Computed values

Calculations on SrCdCr2O8 (space group I-4m2, #119) with SCAN+rVV10 yield a volume of the unit cell (24 atoms) of 338.2 Å³.

With PET-MAD-S 1.6 (machine-learned potential), we obtain for Cu3Ga3SiSe8 (space group P-4) a volume of the unit cell of 337.4 Å³ and a number of atoms in the cell of 15.

Calculations on BaPt2Cu2Au (space group Cccm) with DFT (PBEsol) yield a volume of the unit cell (Z = 4) of 440.3 Å³ and a volume per atom of 18.35 Å³.

Calculations on Sc2GeTe4 (space group I-42d, #122) with r2SCAN+rVV10 yield a volume of the unit cell (28 atoms) of 828.0 Å³.

Calculations on KInSe2 (space group I-42d, #122) with PET-OMat-S (machine-learned potential) yield a volume of the unit cell (Z = 4) of 553.6 Å³.

Calculations on LuMn2C2 (space group Fddd, #70) with HSE06 hybrid DFT yield a volume of the unit cell (40 atoms) of 436.8 Å³.

Calculations on TlPbLaCl6 (space group P-6, #174) with r2SCAN+rVV10 yield a volume of the unit cell (Z = 1) of 232.0 Å³.

With SOGGA, we obtain for tetragonal Cu2CdGeSe4 a volume of the unit cell (Z = 2) of 358.5 Å³.

Calculations on HfTiN2 (space group P-6m2, #187) with DFT (PBE) yield a volume of the unit cell of 42.78 Å³ and a number of atoms in the cell of 4.

Calculations on LaSiF (space group Cmcm) with r2SCAN meta-GGA yield a volume of the unit cell of 232.2 Å³ and a number of formula units Z of 4.

Calculations on ZrTaCo4 (space group F-43m) with r2SCAN meta-GGA yield a volume of the unit cell (Z = 4) of 320.2 Å³.

Calculations on SnGe3Si4C8 (space group R3m, #160) with DFT (PBEsol) yield a volume of the unit cell (hexagonal axes, 48 atoms) of 555.9 Å³.

With r2SCAN meta-GGA, we obtain for Fe4Pt (space group R-3m, #166) a volume of the unit cell (hexagonal axes) of 191.0 Å³ and a number of formula units Z of 3.

With r2SCAN meta-GGA, we obtain for Pb6STe5 (space group C2/m, #12) a volume of the unit cell of 801.7 Å³, a number of atoms in the cell of 24 and a volume per atom of 33.41 Å³.

With r2SCAN meta-GGA, we obtain for ZnIn2SnP4 (space group Amm2, #38) a volume of the unit cell (16 atoms) of 386.5 Å³.

Calculations on PbGe2SSeTe (space group I4mm, #107) with DFT (PBEsol) yield a volume of the unit cell of 298.5 Å³ and a number of formula units Z of 2.

Calculations on SnZn4S3Se2 (space group Imm2) with r2SCAN meta-GGA yield a volume of the unit cell of 462.1 Å³ and a number of formula units Z of 2.

Calculations on Au2AgSn (space group P-6m2, #187) with rSCAN yield a volume of the unit cell (Z = 1) of 87.58 Å³ and a volume per atom of 21.89 Å³.

Calculations on w-BN (space group P63mc, #186) with r2SCAN meta-GGA yield a volume of the unit cell of 23.59 Å³ and a number of atoms in the cell of 4.

Calculations on ZnSiN2 (space group P3m1, #156) with PET-MAD-S 1.6+D3(BJ) (machine-learned potential) yield a volume of the unit cell (4 atoms) of 41.26 Å³.

With DFT (PBEsol), we obtain for diamond-cubic Ge (space group Fd-3m) a volume of the unit cell (8 atoms) of 182.5 Å³.

With PBE+D3, we obtain for matlockite-type BaFI (space group P4/nmm, #129) a volume of the unit cell (6 atoms) of 171.1 Å³ and a volume per atom of 28.52 Å³.

Calculations on FeNbI6 (space group C2, #5) with r2SCAN+U+rVV10 yield a volume of the unit cell of 583.8 Å³, a number of formula units Z of 2 and a volume per atom of 36.49 Å³.

With r2SCAN meta-GGA, we obtain for tetragonal CsO2 (space group I4/mmm, #139) a volume of the unit cell (6 atoms) of 138.8 Å³ and a volume per atom of 23.13 Å³.